Simulation summary

PdZnAl (F-43m) by rSCAN -> unit cell volume (12 atoms) 203.8 Å³
YTaAg3Ga3 (P-4m2) by PET-OMAD-S (machine-learned potential) -> unit cell volume (8 atoms) 142.2 Å³